Simulation summary

crystal & space group & case & method & result & experiment \\
\hline
CaIn2SnO6 & No. 146 & - & HISS & lowest ω_opt(Γ) (< 0 if imaginary) 141.4 cm⁻¹ & - \\
AgInTe2 & No. 121 & - & PBEsol & lowest ω_opt(Γ) (< 0 if imaginary) 26.40 cm⁻¹ & - \\
V4CrMn & P4/mmm & - & r2SCAN & lowest ω_opt(Γ) (< 0 if imaginary) 79.51 cm⁻¹ & - \\
Dy4Ni4BiSb3 & P-43m & - & PET-OMat-S (machine-learned potential) & lowest ω_opt(Γ) (< 0 if imaginary) 76.51 cm⁻¹ & - \\
brookite TiO2 & No. 61 & +1.6% [001] uniaxial strain, lateral dimensions fixed & PBEsol & lowest ω_opt(Γ) (< 0 if imaginary) 109.4 cm⁻¹; relative permittivity εr (electronic contribution, averaged over directions) 7.024; n_avg (long-wavelength limit, mean over directions) 2.650 & unstrained TiO2 (brookite, Pbca): refractive index 2.583 (single crystal, lower of two listed indices); unstrained TiO2 (rutile, P42/mnm): electronic permittivity 7.3 (square of refractive index) \\
Li2SnSTe2 & P3m1 & - & rev-vdW-DF2 & lowest ω_opt(Γ) (< 0 if imaginary) 44.92 cm⁻¹ & - \\
CdSnSTe & Pmm2 & - & PET-OMAD-S (machine-learned potential) & lowest ω_opt(Γ) (< 0 if imaginary) 48.26 cm⁻¹ & - \\
Sr4O3F2 & C2/m & - & r2SCAN & lowest ω_opt(Γ) (< 0 if imaginary) 81.87 cm⁻¹; Tr(κL)/3 at room temperature 4.606 W/(m K); average κL at room temperature (isotopically pure) 4.614 W/(m K) & - \\